Simulation summary

Within r²SCAN, orthorhombic CaPdAl (Pnma) is found to have a quadrupole coupling size (Pd) of 121 MHz, a highest NQR line (Pd) of 33.6 MHz, a field gradient Vzz (Al) of -1.18 ×10²¹ V/m², a field gradient's asymmetry (Al) of 0.33, a quadrupole coupling size (Al) of 4.17 MHz and a highest NQR line (Al) of 1.23 MHz.
monoclinic SrCoN3 (C2/m) was studied in r²SCAN, where its quadrupole coupling size (Co) equals 91.0 MHz and its highest NQR line (Co) equals 18.8 MHz.
Within r²SCAN, tetragonal Y7Co4InGe12 (P4/m) is found to have a quadrupole coupling size (In) of 205 MHz and a highest NQR line (In) of 34.1 MHz.
Hg3(AsO4)Br (P213) was studied in r²SCAN, where its quadrupole coupling size (Br) equals 34.8 MHz and its highest NQR line (Br) equals 17.4 MHz.
Within r²SCAN, rhombohedral Mg2Pt3Ga (R-3m) is found to have a quadrupole coupling size (Ga) of 46.1 MHz and a highest NQR line (Ga) of 23.1 MHz.
Within r2SCAN+U, tetragonal CuMg30CrO32 (P4/mmm) is found to have a quadrupole coupling size (Cr) of 20.4 MHz and a highest NQR line (Cr) of 10.2 MHz.
monoclinic MgSb2F12 (C2) was studied in r2SCAN+rVV10, where its quadrupole coupling size (Sb) equals 77.2 MHz and its highest NQR line (Sb) equals 23.0 MHz.
Within r²SCAN, tetragonal Ti5NbIn2 (I4/mmm) is found to have a quadrupole coupling size (In) of 171 MHz and a highest NQR line (In) of 28.5 MHz.
Within r2SCAN+rVV10, monoclinic Ta2PdSe4S2 (C2/m) is found to have a quadrupole coupling size (S) of 11.5 MHz and a highest NQR line (S) of 6.38 MHz.
Within r2SCAN+U, monoclinic BaCo(PO4)2 (C2/m) is found to have a quadrupole coupling size (Co) of 118 MHz, a highest NQR line (Co) of 25.1 MHz, a field gradient Vzz (P) of -2.09 ×10²¹ V/m² and a field gradient's asymmetry (P) of 0.34.
LaMg2N2 (P-3m1) was studied in r²SCAN, where its quadrupole coupling size (Mg) equals 4.99 MHz, its highest NQR line (Mg) equals 1.50 MHz, its field gradient Vzz (N) equals 0.31 ×10²¹ V/m², its field gradient's asymmetry (N) equals 0.00, its quadrupole coupling size (N) equals 0.155 MHz and its highest NQR line (N) equals 0.116 MHz.
Within r2SCAN+U, tetragonal Ba4Bi3CuO12 (I4/mmm) is found to have a quadrupole coupling size (Cu) of 94.7 MHz and a highest NQR line (Cu) of 47.4 MHz.
Within r²SCAN, tetragonal Zr2TaRu5B2 (P4/mbm) is found to have a quadrupole coupling size (Ta) of 213 MHz, a highest NQR line (Ta) of 45.7 MHz and a field gradient Vzz (B) of 0.02 ×10²¹ V/m².
orthorhombic TiAt2Br (Amm2) was studied in r2SCAN+rVV10, where its quadrupole coupling size (Br) equals 83.5 MHz and its highest NQR line (Br) equals 45.8 MHz.
tetragonal Ti4PdBi2 (I4/mcm) was studied in r²SCAN, where its quadrupole coupling size (Pd) equals 20.9 MHz, its highest NQR line (Pd) equals 6.10 MHz, its field gradient Vzz (Bi) equals -15.0 ×10²¹ V/m², its field gradient's asymmetry (Bi) equals 0.46, its quadrupole coupling size (Bi) equals 153 MHz and its highest NQR line (Bi) equals 25.1 MHz.
ScNbNi2Sn2 (Pmn21) was studied in r²SCAN, where its quadrupole coupling size (Nb) equals 17.0 MHz and its highest NQR line (Nb) equals 2.82 MHz.
RbSbS6 (P21/c) was studied in r2SCAN+rVV10, where its quadrupole coupling size (Sb) equals 353 MHz and its highest NQR line (Sb) equals 105 MHz.
Within r²SCAN, monoclinic Ba4PdGa (C2/c) is found to have a quadrupole coupling size (Ga) of 23.6 MHz and a highest NQR line (Ga) of 11.8 MHz.
orthorhombic TaPtCu (Imm2) was studied in r²SCAN, where its quadrupole coupling size (Cu) equals 6.00 MHz and its highest NQR line (Cu) equals 3.19 MHz.
Within r²SCAN, orthorhombic Rb(O2)2 (Cmce) is found to have a quadrupole coupling size (O) of 11.7 MHz and a highest NQR line (O) of 3.25 MHz.
Within r2SCAN+rVV10, trigonal NaBaLaCl6 (P-31c) is found to have a quadrupole coupling size (Ba) of 6.39 MHz, a highest NQR line (Ba) of 3.20 MHz, a field gradient Vzz (La) of 2.10 ×10²¹ V/m², a field gradient's asymmetry (La) of 0.00, a quadrupole coupling size (La) of 10.4 MHz and a highest NQR line (La) of 2.24 MHz.
orthorhombic CsUTiSe5 (Pmma) was studied in r2SCAN+rVV10, where its quadrupole coupling size (Ti) equals 19.5 MHz and its highest NQR line (Ti) equals 4.18 MHz.
Within r²SCAN, La2Pd3CuSb4 (P-4m2) is found to have a quadrupole coupling size (Cu) of 4.43 MHz and a highest NQR line (Cu) of 2.22 MHz.
Within r2SCAN+U, monoclinic Rb2MgV3F12 (C2/m) is found to have a quadrupole coupling size (Mg) of 2.85 MHz and a highest NQR line (Mg) of 0.806 MHz.